DFT results

- trigonal YbMg2Sb2 (P-3m1): r2SCAN+rVV10 interband part of Im ε(ω) at a photon energy of 0.5 eV 5.1, interband part of Im ε(ω) at a photon energy of 0.75 eV 3.3, interband part of Im ε(ω) at a photon energy of 1 eV 2.3, interband part of Im ε(ω) at a photon energy of 1.25 eV 3.0, interband part of Im ε(ω) at a photon energy of 1.5 eV 3.0, interband part of Im ε(ω) at a photon energy of 2 eV 2.9
- AlPd$_8$Ta$_2$ (Immm): DFT-r2SCAN interband part of Im ε(ω) at a photon energy of 0.5 eV 32, interband part of Im ε(ω) at a photon energy of 0.75 eV 27, interband part of Im ε(ω) at a photon energy of 1 eV 27, interband part of Im ε(ω) at a photon energy of 1.25 eV 28, interband part of Im ε(ω) at a photon energy of 1.5 eV 25, interband part of Im ε(ω) at a photon energy of 2 eV 31
- ordered Hf$_{0.5}$Ti$_{0.5}$Ag$_2$ (P4/mmm): DFT-r2SCAN interband part of Im ε(ω) at a photon energy of 3 eV 11, interband part of Im ε(ω) at a photon energy of 5 eV 9.2
- AuCu$_2$Si (Pmmm): DFT-r2SCAN interband part of Im ε(ω) at a photon energy of 0.5 eV 59, interband part of Im ε(ω) at a photon energy of 0.75 eV 61, interband part of Im ε(ω) at a photon energy of 1 eV 47, interband part of Im ε(ω) at a photon energy of 1.25 eV 32, interband part of Im ε(ω) at a photon energy of 1.5 eV 23, interband part of Im ε(ω) at a photon energy of 2 eV 15
- IrCr (Cmmm): DFT-r2SCAN interband part of Im ε(ω) at a photon energy of 0.5 eV 42, interband part of Im ε(ω) at a photon energy of 0.75 eV 44, interband part of Im ε(ω) at a photon energy of 1 eV 40, interband part of Im ε(ω) at a photon energy of 1.25 eV 38, interband part of Im ε(ω) at a photon energy of 1.5 eV 36, interband part of Im ε(ω) at a photon energy of 2 eV 31
- AlPtNb$_6$ (Pm$\bar{3}$): DFT-r2SCAN interband part of Im ε(ω) at a photon energy of 0.5 eV 113, interband part of Im ε(ω) at a photon energy of 0.75 eV 49, interband part of Im ε(ω) at a photon energy of 1 eV 68, interband part of Im ε(ω) at a photon energy of 1.25 eV 61, interband part of Im ε(ω) at a photon energy of 1.5 eV 46, interband part of Im ε(ω) at a photon energy of 2 eV 31
- η-Ti3N2 (R-3m): DFT-r2SCAN interband part of Im ε(ω) at a photon energy of 3 eV 11, interband part of Im ε(ω) at a photon energy of 5 eV 5.6
- BaAlBi2 (Cmcm): r2SCAN+rVV10 interband part of Im ε(ω) at a photon energy of 0.5 eV 13, interband part of Im ε(ω) at a photon energy of 0.75 eV 12, interband part of Im ε(ω) at a photon energy of 1 eV 15, interband part of Im ε(ω) at a photon energy of 1.25 eV 13, interband part of Im ε(ω) at a photon energy of 1.5 eV 10, interband part of Im ε(ω) at a photon energy of 2 eV 17
- SnNiAs (Pmn2$_1$): DFT-r2SCAN interband part of Im ε(ω) at a photon energy of 3 eV 23, interband part of Im ε(ω) at a photon energy of 5 eV 7.1
- ordered Sr$_{0.5}$Ca$_{0.5}$Ir$_2$ (F$\bar{4}$3m): DFT-r2SCAN interband part of Im ε(ω) at a photon energy of 3 eV 12, interband part of Im ε(ω) at a photon energy of 5 eV 5.7
- InNi$_2$Tm$_2$ (Cmmm): DFT-r2SCAN interband part of Im ε(ω) at a photon energy of 3 eV 11, interband part of Im ε(ω) at a photon energy of 5 eV 6.9
- FeCo2Ni (Cmme): DFT-r2SCAN interband part of Im ε(ω) at a photon energy of 3 eV 17, interband part of Im ε(ω) at a photon energy of 5 eV 4.8